According to r2SCAN+rVV10, FeCoRhSbAs4 in P1 has a volume of the conventional unit cell (64 atoms) of 1064 Å³ and a volume per atom of 16.62 Å³.

At the r2SCAN+rVV10 level, cadmium mercury telluride (Cd4HgTe5) in I-4 shows a volume of the conventional unit cell of 692.5 Å³ and a number of formula units Z of 2.

At the DFT-PBE level, CsCuBeCl4 in I-4 shows a volume of the conventional unit cell (Z = 2) of 416.6 Å³.

At the DFT (r2SCAN) level, BeAlON in P63mc shows a volume of the conventional unit cell (Z = 2) of 61.76 Å³ and a volume per atom of 7.720 Å³.